Simulation summary

| formula | symmetry | method | remark | result |
|---|---|---|---|---|
| trigonal CaGeSi4 | No. 164 | PBEsol | - | magnetic moment 0.00 μB per formula unit |
| cubic YNb3O3 | No. 221 | r²SCAN | - | total magnetic moment per formula unit 0.00 μB |
| monoclinic LiCuMgS2 | No. 11 | r2SCANh | - | magnetic moment per formula unit 0.00 μB |
| tetragonal Ca2Ge2Bi | No. 127 | r²SCAN | - | magnetic moment 0.00 μB per formula unit |
| trigonal CdCuO2 | No. 156 | rSCAN | another spin order may be lower | net moment per formula unit 0.96 μB |
| MnNi5Al | P4/mmm | r²SCAN | not the ground state | total spin moment per formula unit 0.95 μB |
| Sc2HfCo3 | P4/mmm | r²SCAN | - | net magnetic moment 1.29 μB/formula unit |
| rhombohedral Fe6Co2Sn | No. 148 | r²SCAN | - | net magnetisation 19.66 μB per formula unit |
| RbK2TbV2O8 | P-3m1 | r²SCAN | 4f moments left out | net magnetic moment 0.00 μB per formula unit |
| cubic Sr2FeCuO6 | No. 225 | LDA | other calculations of this phase find no net moment | total magnetic moment 3.67 μB per formula unit |
| orthorhombic BiInTe | No. 62 | r2SCAN+rVV10 | - | net magnetic moment 0.00 μB/formula unit |
| orthorhombic SrFe2O4 | No. 46 | r2SCAN+U | - | total magnetic moment 0.00 μB per formula unit |
| Tl2TeO6 | P2/c | r2SCAN+rVV10 | - | magnetic moment 0.00 μB/formula unit |
| tetragonal WIr4Pb | No. 139 | r²SCAN | - | total magnetic moment 0.00 μB per formula unit |
| trigonal RbIrBiO6 | No. 149 | r²SCAN | another spin order may be lower | net magnetic moment 2.76 μB/formula unit |
| monoclinic TiVO4 | No. 7 | r2SCAN+D3(BJ)-ATM | - | total magnetic moment 1.00 μB/formula unit |
| CoNi | Pm-3m | PBEsol | - | total spin moment 2.27 μB/formula unit |
| orthorhombic CaCoSnO4 | No. 74 | r2SCAN+U | - | total spin moment 0.00 μB/formula unit |
| CaMnSiO5 | C2/c | r²SCAN | other calculations of this phase find no net moment | magnetic moment 2.99 μB per formula unit |
| tetragonal PbNd4Te3 | No. 139 | r2SCAN+rVV10 | 4f moments left out | net moment per formula unit 0.00 μB |
| SrFeNSe2 | P4/mmm | r²SCAN | another spin order may be lower | total magnetic moment per formula unit 0.96 μB |
| monoclinic MnNiO2 | No. 10 | PBEsol | - | magnetic moment 0.00 μB per formula unit |
| hexagonal YMn6Sn4Ge2 | No. 191 | r²SCAN | - | magnetic moment per formula unit 0.00 μB |
| monoclinic CaFeSbO5 | No. 15 | r2SCAN+U | - | magnetic moment per formula unit 0.00 μB |